First-principles data

r²SCAN+SOC predicts that holes in GaInAg2Se4 (I-4) (remark: The undoped crystal's own electrons and holes change the coefficient by 10 μV/K or more up to 10¹⁸ per cm³ at 600 K and up to 10¹⁹ at 900 K, and the second set's often at heavier doping and lower temperature too. Those values, of which some even have their sign reversed, hang on the gap, and on giving electrons and holes the same relaxation time. r2SCAN usually makes a gap too narrow. HSE06 gives these bands a gap of 1.15 eV) has a highest power factor over relaxation time (300 K) of 9.0 ×10¹⁰ W/(m K² s), a highest power factor over relaxation time (600 K) of 27 ×10¹⁰ W/(m K² s) and a highest power factor over relaxation time (900 K) of 43 ×10¹⁰ W/(m K² s).